CBr4 in C2/c, at 8 GPa | HSE12s | calculated energy band gap: 3.56 eV
C₈H₂₀Cl₃NPd in No. 71 | DFT-HSE06 | calculated energy band gap: 3.35 eV
AgAl₃ in No. 129 | HISS | calculated energy band gap: 0.00 eV
BaAg₂SiTe₃Se in No. 8 | r2SCAN+rVV10 | calculated energy band gap: 0.54 eV